Calculated properties

Q: What does r²SCAN with HSE06 band edges give for interstitial H in Ag2InAlO4 [P-3m1] (in equilibrium with the phases into which the crystal would decompose)?
A: The E_form at the VBM (q = +1) is 0.30 eV, the E_form at the VBM (q = 0) is 2.29 eV and the E_form at the VBM (q = -1) is 4.84 eV.

Task: estimate the r²SCAN result for Sr3CaO4 [Cmmm] (remark: without LO-TO splitting).
Answer: top zone-centre optical mode 464 cm-1

Task: estimate the r²SCAN with spin–orbit coupling result for MgMnBr₆ [P3̄1m].
Answer: orbital moment of Mn for c-axis magnetisation 0.054 μB and Mn orbital magnetic moment (spin quantization axis along [210]) 0.040 μB

Task: estimate the r²SCAN+rVV10 result for La₃CTe₂ [C2/c].
Answer: reflectance at a wavelength of 450 nm 30 %, reflectance at a wavelength of 550 nm 32 %, reflectance at a wavelength of 633 nm 33 % and reflectance at a wavelength of 650 nm 33 %

Q: What does r²SCAN give for LiGdCu₂F₈ [I222]?
A: The μ_0M_s is 0.41 T.

Q: What does r²SCAN give for Ba₂Au₅Ga₃ [Ibam]?
A: The plasma frequency is 3.33 eV, the vF,rms is 4.44 ×10⁵ m/s, the ρλ is 22.4 ×10⁻¹⁶ Ω m², the lowest Drude plasma frequency is 2.90 eV, the plasma frequency along the direction where it is highest is 3.65 eV and the resistivity–mean free path product along the best axis is 17.7 ×10⁻¹⁶ Ω m².

Q: What does r²SCAN give for Ba₃Rh₄Zn₄ [I4̄3m]?
A: The electric field gradient Vzz at Ba is -10.7 ×10²¹ V/m², the asymmetry parameter of the electric field gradient at Ba is 0.00, the absolute value of the nuclear quadrupole coupling constant of barium is 61.2 MHz, the highest-frequency Ba NQR line is 30.6 MHz, the electric field gradient Vzz at Rh is -9.22 ×10²¹ V/m² and the asymmetry parameter of the electric field gradient at Rh is 0.00.

Task: estimate the r²SCAN-L result for Ca2I3Br [P-3m1].
Answer: harmonic average of the effective mass of holes over crystal directions 0.793 m_e

Task: estimate the r²SCAN result for BAl4Sb5 [Cm] (remark: doubtful).
Answer: εs 12.3

Task: estimate the r²SCAN result for TbNiGe [Pnma].
Answer: electric field gradient Vzz at Ni 3.07 ×10²¹ V/m², asymmetry parameter of the electric field gradient at Ni 0.82, absolute value of the nuclear quadrupole coupling constant of nickel 12.0 MHz, highest-frequency Ni NQR line 6.66 MHz, electric field gradient Vzz at Ge 6.41 ×10²¹ V/m² and asymmetry parameter of the electric field gradient at Ge 0.25

Task: estimate the WC result for CdAs₂ (cadmium diarsenide) [I4₁22] (-1% biaxial strain parallel to (110)).
Answer: volume 24.6 Å³/atom

Q: What does r²SCAN give for Ba₃SrY₈Cu₄O₂₀ [Pm]?
A: The NV (300 K) is 3.5e+20 cm^-3, the splitting between the top valence band and the next same-spin band is 0.01 eV and the energy separation between the spin-up and spin-down valence-band maxima is 0.01 eV.

Q: What does HSE06 with spin–orbit coupling give for electrons as charge carriers in LiSrN [P4₂/mmc]?
A: The Seebeck coefficient at room temperature and a carrier concentration of 1e+18 cm⁻³ is -327 μV K⁻¹, the Seebeck coefficient at room temperature and a carrier concentration of 1e+19 cm⁻³ is -147 μV K⁻¹ and the Seebeck coefficient at room temperature and a carrier concentration of 1e+20 cm⁻³ is -40 μV K⁻¹.

Q: What does r²SCAN give for Ba₂CrN₃ [Cmcm]?
A: The electric field gradient Vzz at Ba is 11.2 ×10²¹ V/m², the asymmetry parameter of the electric field gradient at Ba is 0.28, the absolute value of the nuclear quadrupole coupling constant of barium is 63.9 MHz, the highest-frequency Ba NQR line is 32.3 MHz, the electric field gradient Vzz at Cr is -3.11 ×10²¹ V/m² and the asymmetry parameter of the electric field gradient at Cr is 0.28.

Task: estimate the r²SCAN+rVV10 result for ZrS₃(001) on InGaAs₂(100) [zincblende (110)].
Answer: ideal work of separation 0.256 J/m2, closest atomic contact across the interface 3.29 angstrom and interface dipole potential step ΔV -0.0283 eV

Task: estimate the HSE result for SmScSe₃ [Pnma] (remark: 4f moments left out).
Answer: total magnetic moment per atom 0.00 μ_B/atom